According to r2SCAN, rhombohedral manganese rhodium nitride Mn₂RhN in R3m has an energy above hull (E_hull) of 59 meV/atom, a cohesive energy (E_coh) of 4.62 eV atom⁻¹, a D(E_F) of 0.48 per eV per atom, an unenhanced Sommerfeld coefficient γ of 4.48 mJ/(mol K²) and a density ρ of 8.18 g/cm3.

At the r2SCAN level, tetragonal tantalum nickel phosphide Ta₅Ni₄P₄ in I4/m shows an energy above hull (E_hull) of 0.0 meV/atom, a cohesive energy (E_coh) of 6.38 eV atom⁻¹, a D(E_F) of 0.35 per eV per atom, an unenhanced Sommerfeld coefficient γ of 10.8 mJ/(mol K²), a density ρ of 12.25 g/cm3 and a SOC-corrected formation energy of -0.842 eV atom⁻¹.

According to r2SCAN, Ba5Ni in Cm has an energy above hull (E_hull) of 86 meV/atom, a cohesive energy (E_coh) of 2.39 eV atom⁻¹, a D(E_F) of 0.36 per eV per atom, an unenhanced Sommerfeld coefficient γ of 5.04 mJ/(mol K²) and a density ρ of 3.89 g/cm3.

According to r2SCAN, orthorhombic La-Ir-Sn compound La₃IrSn in Pnma has an energy above hull (E_hull) of 0.0 meV/atom, a cohesive energy (E_coh) of 5.29 eV atom⁻¹, a D(E_F) of 0.68 per eV per atom, an unenhanced Sommerfeld coefficient γ of 8.00 mJ/(mol K²), a density ρ of 7.79 g/cm3 and a SOC-corrected formation energy of -0.843 eV atom⁻¹.

At the r2SCAN level, orthorhombic lanthanum platinum antimonide La₂Pt₈Sb in Amm2 shows an energy above hull (E_hull) of 6 meV/atom, a cohesive energy (E_coh) of 5.96 eV atom⁻¹, a D(E_F) of 0.48 per eV per atom, an unenhanced Sommerfeld coefficient γ of 12.4 mJ/(mol K²), a density ρ of 14.87 g/cm3 and a SOC-corrected formation energy of -0.848 eV atom⁻¹.

According to r²SCAN+U+rVV10, orthorhombic MoOF₂ in Immm has an energy above hull (E_hull) of 86 meV/atom, a D(E_F) of 0.10 per eV per atom, an unenhanced Sommerfeld coefficient γ of 0.96 mJ/(mol K²) and a density ρ of 4.81 g/cm3.

According to r2SCAN, La2Pd2Sb in P4/mbm has an energy above hull (E_hull) of 78 meV/atom, a cohesive energy (E_coh) of 4.77 eV atom⁻¹, a D(E_F) of 0.67 per eV per atom, an unenhanced Sommerfeld coefficient γ of 7.85 mJ/(mol K²), a density ρ of 8.22 g/cm3 and a SOC-corrected formation energy of -1.051 eV atom⁻¹.

At the r²SCAN+rVV10 level, CsNbNiSe3 in P21/m shows an energy above hull (E_hull) of 10 meV/atom, a cohesive energy (E_coh) of 4.44 eV atom⁻¹, a D(E_F) of 0.08 per eV per atom, an unenhanced Sommerfeld coefficient γ of 1.14 mJ/(mol K²) and a density ρ of 5.79 g/cm3.